Calculated properties

According to r²SCAN, La2Cu2In in Pbam has an E_hull of 8 meV per atom, a cohesive energy per atom of 3.98 eV atom⁻¹, a N(E_F) of 0.80 per eV per atom, a bare electronic specific heat coefficient γ of 9.40 mJ/(mol K²) and a mass density of 7.08 g/cm³.
According to r²SCAN, BaAgAu in P-6m2 has an E_hull of 0.0 meV per atom, a cohesive energy per atom of 3.36 eV atom⁻¹, a N(E_F) of 0.30 per eV per atom, a bare electronic specific heat coefficient γ of 2.16 mJ/(mol K²), a mass density of 8.46 g/cm³ and a formation energy per atom including spin-orbit coupling of -0.573 eV atom⁻¹.
At the r²SCAN level, PtCo2Hf6 in Immm, orthorhombic shows an E_hull of 55 meV per atom, a cohesive energy per atom of 6.33 eV atom⁻¹, a N(E_F) of 0.63 per eV per atom, a bare electronic specific heat coefficient γ of 13.41 mJ/(mol K²), a mass density of 13.74 g/cm³ and a formation energy per atom including spin-orbit coupling of -0.420 eV atom⁻¹.
According to r²SCAN, TiInCuS4 in Imma, orthorhombic has an E_hull of 25 meV per atom, a cohesive energy per atom of 4.24 eV atom⁻¹, a N(E_F) of 0.013 per eV per atom, a bare electronic specific heat coefficient γ of 0.21 mJ/(mol K²) and a mass density of 4.33 g/cm³.
According to r2SCAN+rVV10, La2Ga2Se in R-3m has an E_hull of 0.0 meV per atom, a cohesive energy per atom of 4.89 eV atom⁻¹, a N(E_F) of 0.35 per eV per atom, a bare electronic specific heat coefficient γ of 4.15 mJ/(mol K²) and a mass density of 6.44 g/cm³.
According to r²SCAN, Co2ZrHf in P4/mmm, tetragonal has an E_hull of 2 meV per atom, a cohesive energy per atom of 5.74 eV atom⁻¹, a N(E_F) of 0.47 per eV per atom, a bare electronic specific heat coefficient γ of 4.40 mJ/(mol K²), a mass density of 9.92 g/cm³ and a formation energy per atom including spin-orbit coupling of -0.368 eV atom⁻¹.
At the r²SCAN level, WTi2Si2 in P4/mbm, tetragonal shows an E_hull of 0.0 meV per atom, a cohesive energy per atom of 6.03 eV atom⁻¹, a N(E_F) of 0.31 per eV per atom, a bare electronic specific heat coefficient γ of 3.65 mJ/(mol K²), a mass density of 7.60 g/cm³ and a formation energy per atom including spin-orbit coupling of -0.693 eV atom⁻¹.
According to r²SCAN, Ti5B2As in I4/mcm, tetragonal has an E_hull of 57 meV per atom, a cohesive energy per atom of 5.61 eV atom⁻¹, a N(E_F) of 0.86 per eV per atom, a bare electronic specific heat coefficient γ of 16.16 mJ/(mol K²) and a mass density of 5.19 g/cm³.
According to r²SCAN, Mn2Ga2Ge in C2/m has an E_hull of 97 meV per atom, a cohesive energy per atom of 3.29 eV atom⁻¹, a N(E_F) of 0.34 per eV per atom, a bare electronic specific heat coefficient γ of 4.00 mJ/(mol K²) and a mass density of 6.81 g/cm³.
At the r²SCAN level, Pt3Ni in R-3m, rhombohedral shows an E_hull of 3 meV per atom, a cohesive energy per atom of 5.52 eV atom⁻¹, a N(E_F) of 0.77 per eV per atom, a bare electronic specific heat coefficient γ of 7.28 mJ/(mol K²), a mass density of 18.54 g/cm³ and a formation energy per atom including spin-orbit coupling of -0.086 eV atom⁻¹.
According to r²SCAN, GaMnMoC in P-6m2, hexagonal has an E_hull of 65 meV per atom, a cohesive energy per atom of 4.96 eV atom⁻¹, a N(E_F) of 0.54 per eV per atom, a bare electronic specific heat coefficient γ of 5.08 mJ/(mol K²) and a mass density of 7.82 g/cm³.
At the r²SCAN level, CuPd6Mg5 in Immm, orthorhombic shows an E_hull of 6 meV per atom, a cohesive energy per atom of 3.72 eV atom⁻¹, a N(E_F) of 0.33 per eV per atom, a bare electronic specific heat coefficient γ of 9.4 mJ/(mol K²) and a mass density of 7.52 g/cm³.
At the r2SCAN+rVV10 level, Ca2SnP in Cmcm shows an E_hull of 110 meV per atom, a cohesive energy per atom of 3.81 eV atom⁻¹, a N(E_F) of 0.23 per eV per atom, a bare electronic specific heat coefficient γ of 2.12 mJ/(mol K²), a mass density of 3.40 g/cm³ and a formation energy per atom including spin-orbit coupling of -0.951 eV atom⁻¹.
According to r²SCAN, Ru2CoCaB2 in Cmmm, orthorhombic has an E_hull of 60 meV per atom, a cohesive energy per atom of 5.59 eV atom⁻¹, a N(E_F) of 0.49 per eV per atom, a bare electronic specific heat coefficient γ of 6.90 mJ/(mol K²) and a mass density of 7.10 g/cm³.
According to r²SCAN, RhPd8Zn2 in C2/m has an E_hull of 42 meV per atom, a cohesive energy per atom of 3.97 eV atom⁻¹, a N(E_F) of 0.97 per eV per atom, a bare electronic specific heat coefficient γ of 25.1 mJ/(mol K²) and a mass density of 11.27 g/cm³.
According to r²SCAN, Sn2Zn4La3 in C2/m, monoclinic has an E_hull of 24 meV per atom, a cohesive energy per atom of 3.31 eV atom⁻¹, a N(E_F) of 0.45 per eV per atom, a bare electronic specific heat coefficient γ of 9.54 mJ/(mol K²), a mass density of 6.65 g/cm³ and a formation energy per atom including spin-orbit coupling of -0.626 eV atom⁻¹.